Simulation summary

crystal	space group	functional	result
ZnZr3	P-6m2	PET-OMat-S (machine-learned potential)	cell volume V (4 atoms) 87.23 Å³
In3K2	I4/mmm, no. 139	PET-OMat-S (machine-learned potential)	volume of the conventional unit cell 764.6 Å³; number of atoms in the cell 20; volume per atom 38.23 Å³
Ga5InN6	P3m1, no. 156	r²SCAN	cell volume V 145.2 Å³; number of atoms in the cell 12; volume per atom 12.10 Å³
HgCu2GeSTe3	Cm, no. 8	PET-MAD-S 1.6 (machine-learned potential)	unit-cell volume (16 atoms) 421.3 Å³
MgCu2	Fd-3m	r²SCAN+rVV10	unit cell volume (24 atoms) 333.4 Å³; volume per atom 13.89 Å³
PtBa2Se	R-3m, no. 166	GGA-PBEsol	cell volume V (hexagonal axes, 12 atoms) 396.7 Å³
CoTaSi	F-43m, no. 216	SevenNet-l3i5 (machine-learned potential)	volume of the conventional unit cell (12 atoms) 181.2 Å³
Y2NbCu6	P6/mmm	GGA-PBEsol	cell volume V 139.8 Å³; number of formula units Z 1
TiZrLaKO6	F-43m, no. 216	r²SCAN	conventional cell volume (40 atoms) 518.3 Å³
VTa3Sb12O32	P1, no. 1	r²SCAN	conventional cell volume (Z = 1) 631.2 Å³
Ni9Ti2Sc	P4/mmm, no. 123	r²SCAN	volume of the conventional unit cell (12 atoms) 140.3 Å³
AuAlNb6	Pm-3, no. 200	rev-vdW-DF2	cell volume V (8 atoms) 141.4 Å³; volume per atom 17.67 Å³
BiGaNi2TiHf	Fdd2, no. 43	SevenNet-l3i5 (machine-learned potential)	volume of the unit cell (48 atoms) 873.8 Å³
NbP (niobium phosphide)	I4_1md, no. 109	GGA-PBE	unit cell volume 128.6 Å³; number of formula units Z 4
rock-salt RbCl	Fm-3m	PBE+D3(BJ)	unit cell volume 285.9 Å³; number of atoms in the cell 8
IrLi2Br5Cl	P1, no. 1	rev-vdW-DF2	conventional cell volume 212.7 Å³; number of formula units Z 1
ZrAl2PbO6	R32, no. 155	GGA-PBEsol	volume of the conventional unit cell (hexagonal axes, Z = 3) 312.5 Å³
LaAgKCsCl6	F-43m, no. 216	GGA-PBE	volume of the conventional unit cell (Z = 4) 1340 Å³
Al2CdZn2	I4/mmm, no. 139	HSE	unit-cell volume (10 atoms) 185.5 Å³
InNiO3	P31c, no. 159	r²SCAN+U	unit cell volume (Z = 4) 220.4 Å³
AuPd6Fe2	Fmmm, no. 69	r²SCAN	volume of the conventional unit cell 530.2 Å³; number of formula units Z 4
Al2AuTi3	Cmmm, no. 65	SevenNet-l3i5 (machine-learned potential)	unit cell volume 195.7 Å³; number of atoms in the cell 12
HfSiO4 (hafnium silicate)	Cmmm, no. 65	revPBE	cell volume V (Z = 2) 127.7 Å³
LaPdZn	Pnma	SevenNet-l3i5 (machine-learned potential)	conventional cell volume 264.0 Å³; number of formula units Z 4; volume per atom 22.00 Å³
CoLaGeN	P4/nmm, no. 129	MACE-MPA-0 (machine-learned potential)	unit-cell volume 127.6 Å³; number of atoms in the cell 8; volume per atom 15.94 Å³
Sc2MgAs2	P4/mbm	r²SCAN	conventional cell volume (10 atoms) 194.0 Å³
UGaInO6	P312, no. 149	r²SCAN	cell volume (9 atoms) 109.1 Å³
LaZn3Ca2	P4/mmm, no. 123	r²SCAN	unit-cell volume 150.4 Å³; number of formula units Z 1
SrBaF4	R-3m, no. 166	GGA-PBE	volume of the conventional unit cell (hexagonal axes) 337.1 Å³; number of formula units Z 3
Fe3Al (triiron aluminide)	Fm-3m, no. 225	PET-OMat-S (machine-learned potential)	volume of the unit cell (16 atoms) 187.9 Å³; volume per atom 11.75 Å³
NiAg2In3	P3m1	SevenNet-l3i5 (machine-learned potential)	volume of the conventional unit cell (6 atoms) 122.5 Å³
NbO4Cl	P2_1, no. 4	GGA-PBEsol	unit cell volume (Z = 2) 176.3 Å³